Computed values

r2SCAN+U+rVV10 run on Cr₂MoO₈ [Cmm2] finished: bulk interlayer spacing = 4.25 Å, closest interlayer contact distance = 2.56 Å